DFT results

Calculations on a Sb(Ge) center in La₂MgGeO₆ (R3̄) with HSE06 yield a (+1/-1) defect level above the top of the valence band of 4.74 eV, a (+1/-1) defect level below the bottom of the conduction band of 1.26 eV, a (-1/-2) defect level above the top of the valence band of 5.82 eV, a (-1/-2) defect level below the bottom of the conduction band of 0.17 eV, a (-2/-3) defect level above the top of the valence band of 5.90 eV and a (-2/-3) defect level below the bottom of the conduction band of 0.10 eV.
With r²SCAN with HSE06 band edges, we obtain for a Znᵢ center in Ca₂ZnO₃ (Cmc2₁) (in the growth that favours it most) (remark: further charges may be stable) a defect formation energy at the valence band maximum (q = +2) of -2.54 eV, a defect formation energy at the valence band maximum (q = +1) of 0.28 eV and a defect formation energy at the valence band maximum (q = 0) of 3.37 eV.